According to r²SCAN+rVV10, the (001) face of (As2)(As4S4) (P-4m2) has a surface energy γ of 0.1 J/m².
According to r²SCAN+rVV10, the Hf15SiO32(001) surface (P-4m2) (same facet, different termination) has a surface energy γ of 1.8 J/m².
At the r2SCAN level, the TaW2Mo(101) surface (Immm) (top layer a half-occupied layer of Mo, then W) shows a surface energy γ of 3.8 J/m².
At the PET-OMAD-S (machine-learned potential) level, the ordered In0.2Al0.8P0.6Sb0.4(11-20) surface (R3m) (thickness t = 4.1 Å) shows a surface energy γ of 0.6 J/m².
At the r2SCAN level, the Nb2RhPt(001) surface (I4/mmm) (top layer a half-occupied layer of RhPt, then 2 Nb) shows a surface energy γ of 2.6 J/m².
According to r²SCAN+rVV10, the HgSn6(010) surface (Cmcm) has a surface energy γ of 0.7 J/m².
According to r2SCAN, the (40-41) surface of Sr7Sc6TiO18 (R-3) has a surface energy γ of 1.2 J/m².
According to PBEsol, the Mg5Bi(10-10) surface (R32) (thickness t = 9.6 Å) has a surface energy γ of 0.6 J/m².
According to r²SCAN+rVV10, the PbS2(11-21) surface (P-3m1) has a surface energy γ of 0.3 J/m².
According to r²SCAN+rVV10, the Li2BeI4(121) surface (I-4) has a surface energy γ of 0.3 J/m².
According to r²SCAN+rVV10, the (22-1) surface of CoRh2S4 (C2/m) (no spin) has a surface energy γ of 1.3 J/m².
At the r2SCAN level, the Mn4FeGa3(2-1-12) surface (P-31m) shows a surface energy γ of 1.5 J/m².